## Zr2FeIr [P4/mmm], up-up-down spin configuration
DFT (r2SCAN) results
remark: doubtful
energy referenced to the calculation started from parallel spins: 57.56 meV per Fe atom